{"compound": "orthorhombic CaH4C4O6", "space_group": "C222_1, #20", "system": "temp. 300 K", "method": "DFT (r2SCAN)", "frequency at 50% cumulative lattice thermal conductivity for 100 nm grains [cm⁻¹]": 70}
{"compound": "Gd4Ni2Zn3", "space_group": "P2/m", "method": "DFT (r2SCAN)", "Bader volume averaged over Gd sites [Å^3]": 19.5, "Bader volume averaged over Ni sites [Å^3]": 18.5, "Bader volume averaged over Zn sites [Å^3]": 24.3}
{"compound": "Fr4VS4", "space_group": "P42/nmc", "method": "r2SCAN with spin–orbit coupling", "μ_orb of V (spins ∥ c) [μ_B]": -0.007, "orbital magnetic moment of vanadium with spins along the a axis [μ_B]": -0.028}
{"compound": "orthorhombic Rb2O2H2SeCl4", "space_group": "Cmc2_1, #36", "method": "DFT (r2SCAN)", "vibrational free energy F_vib at T = 50 K [meV per atom]": 80, "vibrational free energy F_vib at T = 100 K [meV per atom]": 74, "vibrational free energy F_vib at T = 200 K [meV per atom]": 52, "vibrational free energy F_vib at T = 298 K [meV per atom]": 21, "vibrational free energy F_vib at T = 600 K [meV per atom]": -115, "vibrational free energy F_vib at T = 1000 K [meV per atom]": -348}
{"compound": "tetragonal nickel copper antimonide (Ni9CuSb2)", "space_group": "P4/mmm, #123", "method": "DFT (r2SCAN)", "mean net atomic charge of Ni from Bader analysis [e]": -0.08, "mean net atomic charge of Cu from Bader analysis [e]": 0.03, "mean net atomic charge of Sb from Bader analysis [e]": 0.34}
{"compound": "monoclinic CaB12H12", "space_group": "C2/c, #15", "method": "DFT (r2SCAN)", "Bader volume averaged over Ca sites [Å^3]": 13.4, "Bader volume averaged over B sites [Å^3]": 6.6, "Bader volume averaged over H sites [Å^3]": 10.4}
{"compound": "Co2MnAl", "space_group": "Fm-3m", "experiment": "saturation magnetisation = 0.988 T (bulk)", "method": "DFT (r2SCAN)", "maximum atomic magnetic moment μ_max [μ_B]": 2.86, "μ_0M_s [T]": 1.06, "magnitude of the spin polarisation P at the Fermi energy [%]": 38, "ferromagnetic stabilization energy relative to the lowest competing magnetic order [meV per magnetic atom]": 42}
{"compound": "orthorhombic cadmium scandium oxide (CdSc2O4)", "space_group": "Pnma, #62", "method": "DFT (r2SCAN)", "volume [A^3/atom]": 11.7}
{"compound": "tetragonal Ir-Au-Ga compound Ir2AuGa2", "space_group": "P4/mbm, #127", "method": "DFT (r2SCAN)", "R(450 nm) [%]": 44, "R(550 nm) [%]": 57, "R(633 nm) [%]": 57, "R(650 nm) [%]": 56}
{"compound": "tetragonal TiBaO3", "experiment": "band gap = 3.25 eV", "method": "revPBE", "calculated bandgap [eV]": 1.85}
{"compound": "monoclinic Co2Cd2RbKCl12", "space_group": "C2, #5", "method": "DFT (r2SCAN)", "remark": "doubtful", "effective mass of electrons [m_e]": 6.63}
{"compound": "Si2N2O", "space_group": "Cmc21", "system": "P on Si's site next to P on Si's site", "method": "hybrid DFT (HSE06)", "remark": "some electrons of P_Si–P_Si(-4) may be the host's own; P_Si–P_Si(-4) may not be converged", "total magnetization for charge state q = -4 [μ_B]": 0}
{"compound": "monoclinic Ga2Al2S5Se", "space_group": "C2, #5", "system": "+0.75% isotropic strain within the (001) plane", "method": "SCAN", "calculated bandgap [eV]": 1.49}
{"compound": "Pm-3m CuAu3(100) on Fm-3m MgO(100)", "method": "r2SCAN+rVV10", "shortest nearest-neighbour distance across the interface [angstrom]": 2.03, "interfacial dipole shift [eV]": 1.69}
{"compound": "antiperovskite SnSr3O", "system": "tin self-interstitial (Sn_i), growth conditions giving the lowest defect formation energy", "method": "r2SCAN+rVV10 with HSE06 band edges", "remark": "further charges may be stable", "defect formation energy at the valence band maximum (q = -1) [eV]": 3.25, "defect formation energy at the valence band maximum (q = -2) [eV]": 3.40}
{"compound": "Ba2In2O5", "space_group": "Ima2", "system": "interstitial In", "method": "r2SCAN with HSE06 band edges", "remark": "further charges may be stable", "(1+/3+) transition level above the valence band [eV]": 1.62}
{"compound": "orthorhombic B2PAs", "space_group": "Pmc2_1, #26", "method": "DFT (r2SCAN)", "lowest optical-branch frequency at the BZ center (negative for an imaginary mode) [cm⁻¹]": 146.2}
{"compound": "monoclinic sodium thulium yttrium telluride (Na2TmYTe4)", "space_group": "P2/m, #10", "method": "r2SCAN+rVV10", "effective electron mass in the b direction [m_e]": 0.42, "m_e* (3° from [100]) [m_e]": 0.43, "electron effective mass along a direction 3° from the reciprocal axis c* [m_e]": 0.68}
{"compound": "tetragonal cesium silver mercury fluoride (Cs2AgHgF6)", "space_group": "I4/mmm, #139", "method": "r2SCAN shifted to the HSE06 gap", "calculated blueshift of the absorption onset from the bandgap [eV]": 0.06, "direct absorption edge (α = 10 μm⁻¹) [eV]": 2.38, "direct-transition absorption coefficient α(589 nm) [per μm]": 0.00, "theoretical maximum power conversion efficiency of a 0.5 μm thick solar cell from direct absorption [%]": 15.8}
{"compound": "cubic Mn4P6ON12", "space_group": "I-43m, #217", "method": "DFT (r2SCAN)", "distance to the convex hull [meV per atom]": 0.0, "E_coh [eV atom⁻¹]": 4.85, "density [g/cm^3]": 3.63}
{"compound": "hexagonal La-Mg-Au-In compound La3Mg3Au2In", "space_group": "P-62m, #189", "method": "DFT (r2SCAN)", "incompressibility [GPa]": 55}
{"compound": "PdPt3In2Te6", "space_group": "P-3m1", "method": "r2SCAN+rVV10", "incompressibility [GPa]": 60}
{"compound": "lucabindiite (KAs4O6Cl)", "method": "r2SCAN+rVV10", "distance to the convex hull [meV per atom]": 0.0, "E_coh [eV atom⁻¹]": 4.11, "density [g/cm^3]": 3.76}
{"compound": "hexagonal Y-Co-Zn compound YCo3Zn2", "space_group": "P6/mmm, #191", "method": "r2SCAN with spin–orbit coupling", "spin magnetisation [T]": 0.55}